With r²SCAN, we obtain for Sc2PdZn6 (C2/m) a D(EF) of 0.44 per eV per atom. Calculations on Hf2Ni2Ir2ZnAl (P-4m2) with r²SCAN yield a D(EF) of 0.46 per eV per atom. Calculations on Ni3Cr2Sb(PO4)6 (R3) with r²SCAN+U yield a D(EF) of 0.20 per eV per atom. Calculations on Nd4Rh4Ge3 (C2/c) with r²SCAN yield a D(EF) of 0.43 per eV per atom. Calculations on Sc2AlGe (P21/m) with r²SCAN yield a D(EF) of 0.60 per eV per atom. With r²SCAN, we obtain for Ca4RhAg2 (R-3m) a D(EF) of 0.46 per eV per atom. Calculations on Sn6TeSe3S2 (C2/m) with r²SCAN+rVV10 yield a D(EF) of 0.040 per eV per atom. With r²SCAN+rVV10, we obtain for YbMg2Sb2 (P-3m1) a D(EF) of 0.17 per eV per atom. With r²SCAN, we obtain for WFePd14 (P4/mmm) a D(EF) of 0.89 per eV per atom. Calculations on ScCo2Zn10 (Cmcm) with r²SCAN yield a D(EF) of 0.52 per eV per atom.